DFT results

r2SCAN gives La6CO2N2 (space group #12) a magnetic moment of 0.11 μB per atom.
r2SCAN, with independent particles gives ScIrSb (space group F-43m) (gap: HSE06) a thickness for an optical density of 3 at 193 nm of 48 nm, a film's refractive index n at 193 nm of 2.11 and a film's extinction coefficient k at 193 nm of 2.16.
r2SCAN+U gives LiNpBr5 (space group #15) a field gradient Vzz (Li) of -0.023 ×10²¹ V/m², a field gradient's asymmetry (Li) of 0.65, a quadrupole coupling size (Li) of 0.022 MHz and a highest NQR line (Li) of 0.012 MHz.
r2SCAN predicts that SrCd2ZnF8 (space group P-1) has a nearest neighbours (Zn–F) of 1.92 Å, a nearest neighbours (Cd–F) of 2.24 Å and a nearest neighbours (Sr–F) of 2.40 Å.